DFT results

Compound	Symmetry	Theory	ΔEf [eV atom⁻¹]
Rb6OI2Cl2	C2/m, no. 12	r2SCAN+rVV10	-1.73
WVB4	Pmmm, no. 47	PBEsol	-0.48
MnTi10Sb5	I422, no. 97	r2SCAN	-0.53
Cr2Sc4Si3C3	C2/c, no. 15	r2SCAN	-0.54